Calculated properties

We ran MACE-MPA-0 (machine-learned potential) on Cu3N (Pm-3m) and found that its cell volume V is 55.56 Å³, its number of atoms in the cell is 4 and its volume per atom is 13.89 Å³.

We ran r²SCAN+rVV10 on Yb5PtSe4 (I4/m) and found that its unit-cell volume is 484.0 Å³ and its number of formula units Z is 2.

When tetragonal intermetallic SrCdAgSn2 (I-4m2, No. 119) is calculated with WC, the volume of the unit cell is 259.5 Å³ and the number of atoms in the cell is 10.

When MgSnF6 (R-3) is calculated with r2SCAN meta-GGA, the unit cell volume (hexagonal axes) is 321.1 Å³ and the number of atoms in the cell is 24.

We ran DFT (PBEsol) on orthorhombic intermetallic TiTa (Cmmm, No. 65) and found that its volume of the unit cell (4 atoms) is 68.05 Å³ and its volume per atom is 17.01 Å³.

When hexagonal Ca3CrN3H (P63/m, No. 176) is calculated with r²SCAN+rVV10, the volume of the conventional unit cell is 223.0 Å³ and the number of atoms in the cell is 16.

We ran HISS on rhombohedral gold rhodium sulfide (AuRhS2) (R-3m, No. 166) and found that its conventional cell volume (hexagonal axes, 12 atoms) is 225.5 Å³.

When LaCu3Ga2 (Cmmm) is calculated with r2SCAN meta-GGA, the unit cell volume is 199.7 Å³ and the number of atoms in the cell is 12.